Computed values

Formula & Symmetry & Theory & Result \\
\hline
IrAuSn4 & P4/mmm & GGA-PBEsol & unit cell volume (Z = 1) 137.2 Å³ \\
RbCl2 & I4/mmm & PBEsol+D4 & unit cell volume (Z = 4) 392.1 Å³ \\
ordered CsMg0.5Cd0.5Sb0.75As0.25 & Fmm2 & GGA-PBEsol & unit cell volume 1637 Å³; number of atoms in the cell 48; volume per atom 34.11 Å³ \\
ordered Si0.5Sn0.5 & Imm2 & PET-MAD-S 1.6 (machine-learned potential) & unit cell volume 228.8 Å³; number of atoms in the cell 8 \\